Computed values

formula	symmetry	theory	result
CsCaI2Br	P4/mmm	r²SCAN shifted to the HSE06 gap + SOC	direct absorption onset at α = 1 μm⁻¹ 4.96 eV; calculated blueshift of the absorption onset from the bandgap 0.24 eV; direct absorption onset at α = 10 μm⁻¹ 5.48 eV; direct optical absorption coefficient α at λ = 589 nm 0.00 per μm; photovoltaic efficiency limit of a 0.5 μm film from direct optical transitions 0.0 %
tetragonal InGaSb₂(001) [zincblende (100)]/tetragonal PbTiO₃(100) heterointerface	-	r²SCAN+rVV10 with HSE06 band edges	valence-band offset (film minus the substrate) 2.68 eV; conduction-band offset (film minus the substrate) -0.07 eV